Computed values

Within MACE-MPA-0 (machine-learned potential), HfSn<sub>2</sub>O<sub>6</sub> in P-31m, no. 162 is found to have a unit cell volume (9 atoms) of 111.8 Å³ and a volume per atom of 12.42 Å³.
MgGa<sub>2</sub>Se<sub>4</sub> in P-42m, no. 111 was studied in PBEsol, where its unit cell volume (Z = 1) equals 173.9 Å³ and its volume per atom equals 24.85 Å³.
Within r²SCAN+D3(BJ)-ATM, Ti<sub>4</sub>Pt<sub>4</sub>In<sub>2</sub>BiSb in I-4, no. 82 is found to have a unit cell volume of 478.9 Å³, a number of formula units Z of 2 and a volume per atom of 19.95 Å³.
Within rev-vdW-DF2, ScAgP<sub>2</sub>Se<sub>6</sub> in P-31c, no. 163 is found to have a unit cell volume of 483.5 Å³ and a number of atoms in the cell of 20.
AuCoO<sub>2</sub> in R-3m, no. 166 was studied in LDA, where its unit cell volume (hexagonal axes, 12 atoms) equals 127.5 Å³ and its volume per atom equals 10.62 Å³.
GaAlO<sub>3</sub> in Cm, no. 8 was studied in MACE-MPA-0 (machine-learned potential), where its unit cell volume (20 atoms) equals 205.7 Å³.
Within PET-MAD-S 1.6 (machine-learned potential), MgAgCl<sub>3</sub> in R-3, no. 148 is found to have a unit cell volume (hexagonal axes, 30 atoms) of 670.3 Å³ and a volume per atom of 22.34 Å³.
Fe<sub>2</sub>B<sub>2</sub>O<sub>5</sub> in P-1, no. 2 was studied in r²SCAN, where its unit cell volume equals 179.8 Å³ and its number of formula units Z equals 2.
Na<sub>2</sub>Li<sub>2</sub>ZrS<sub>2</sub>O<sub>2</sub> in C2/m, no. 12 was studied in HSE06, where its unit cell volume (Z = 2) equals 270.4 Å³ and its volume per atom equals 15.02 Å³.
Within PBEsol, Sc<sub>12</sub>AlSn<sub>3</sub> in P4/mmm, no. 123 is found to have a unit cell volume (Z = 1) of 347.4 Å³.
Ca<sub>6</sub>O<sub>4</sub>SeS in P-3m1, no. 164 was studied in PBE+D3(BJ), where its unit cell volume equals 203.0 Å³ and its number of formula units Z equals 1.
Within PET-OMat-S (machine-learned potential), UPSe in P4/nmm, no. 129 is found to have a unit cell volume of 124.2 Å³, a number of formula units Z of 2 and a volume per atom of 20.71 Å³.
smithsonite (ZnCO3) in R-3c was studied in r²SCAN, where its unit cell volume (hexagonal axes, 30 atoms) equals 281.4 Å³.
zinc-blende AlAs in F-43m was studied in LDA, where its unit cell volume equals 179.0 Å³ and its number of formula units Z equals 4.
LaScB<sub>2</sub>O<sub>6</sub> in R-3, no. 148 was studied in MACE-MPA-0 (machine-learned potential), where its unit cell volume (hexagonal axes, Z = 3) equals 361.4 Å³.
Within PBEsol, CdAt2 in I-42d is found to have a unit cell volume of 514.8 Å³ and a number of formula units Z of 4.